First-principles data

compound  space group  theory  R(450 nm) [%]  R(550 nm) [%]  R(633 nm) [%]  R(650 nm) [%]
Ag6Mg5Ge  Immm, #71  DFT (r2SCAN)  72  70  74  74
PtVTa2  P4_2/mmc, #131  DFT (r2SCAN)  63  62  63  63
Rh4Zr3Ge4  Immm, #71  DFT (r2SCAN)  50  54  53  53
Sc6SbAs5  C2/m, #12  DFT (r2SCAN)  42  42  43  43